Computed values

When FeS2I (C2/m) (+3% biaxial strain in the (001) plane) is calculated with PBEsol+DMFT, the electronic heat capacity coefficient γ is 13.152 mJ/(mol K²).